Computed values

| compound | symmetry | system | theory | mean ratio of phonon linewidth to phonon frequency at 300 K from the Boltzmann equation with MLIP force constants [%] |
|---|---|---|---|---|
| MgZn₂As₂ | No. 137 | temperature: 300 | Boltzmann equation in PET-MAD, on a structure that the potential relaxed and DFT didn't | 29.30 |